{"formula": "InGaNSb", "sg": "R3m", "xc": "GGA-PBE", "unit-cell volume (hexagonal axes) [Å³]": 269.2, "number of atoms in the cell": 12}